* NbSe₃ (niobium triselenide) in P2₁/m, (101̄) slab, Se termination above 2 Se: r2SCAN+rVV10 cleavage energy 24.9 meV/Å², tensile surface stress averaged over directions 0.1 N/m
* hexagonal Ge2Sb2Te5 in P-3m1, (0001) surface, ending in Te over Ge: r2SCAN+rVV10 cleavage energy 19.0 meV/Å², tensile surface stress averaged over directions 0.4 N/m